DFT results

Formula	Space group	System	Theory	Result
SnYSi	Cmcm	element: Sn	r²SCAN, harmonic, at constant volume	harmonic heat capacity at 298 K by r2SCAN 70.2 J/(mol K)
NaSc3Cl8	R-3m	-	r²SCAN+rVV10	energy above hull 20 meV/atom; cohesive energy 4.34 eV/atom; states at Fermi level 0.25 per eV per atom; unenhanced Sommerfeld coefficient 7.1 mJ/(mol K²); density 2.59 g/cm³
Y2As	Pnma	-	r²SCAN+rVV10	energy above hull 83 meV/atom; cohesive energy 5.05 eV/atom; states at Fermi level 0.56 per eV per atom; unenhanced Sommerfeld coefficient 3.96 mJ/(mol K²); density 5.41 g/cm³
GaZn2O2N	Cmc21	-	r²SCAN	isochoric heat capacity (50 K) 19.2 J/(mol K); isochoric heat capacity (100 K) 49.8 J/(mol K); isochoric heat capacity (200 K) 91.8 J/(mol K); isochoric heat capacity (298 K) 115.2 J/(mol K); isochoric heat capacity (600 K) 139.2 J/(mol K); isochoric heat capacity (1000 K) 145.8 J/(mol K)
LaPdBi	F-43m	-	r²SCAN+rVV10	vibrational entropy (50 K) 23.1 J/(mol K); vibrational entropy (100 K) 60.3 J/(mol K); vibrational entropy (200 K) 107.7 J/(mol K); vibrational entropy (298 K) 136.5 J/(mol K); vibrational entropy (600 K) 188.4 J/(mol K); vibrational entropy (1000 K) 226.5 J/(mol K)
FeLiAs2O7	C2	-	r²SCAN+U	isochoric heat capacity (50 K) 32 J/(mol K); isochoric heat capacity (100 K) 84 J/(mol K); isochoric heat capacity (200 K) 158 J/(mol K); isochoric heat capacity (298 K) 199 J/(mol K); isochoric heat capacity (600 K) 248 J/(mol K); isochoric heat capacity (1000 K) 264 J/(mol K)
IrNiCo2	P2/m	-	r²SCAN	energy above hull 43 meV/atom; cohesive energy 5.28 eV/atom; states at Fermi level 1.05 per eV per atom; unenhanced Sommerfeld coefficient 9.92 mJ/(mol K²); density 12.95 g/cm³; formation energy with spin-orbit coupling 0.018 eV/atom
Cu2Ir2La3Ge4	Immm	-	r²SCAN	energy above hull 0.0 meV/atom; cohesive energy 5.29 eV/atom; states at Fermi level 0.55 per eV per atom; unenhanced Sommerfeld coefficient 14.2 mJ/(mol K²); density 9.06 g/cm³; formation energy with spin-orbit coupling -0.799 eV/atom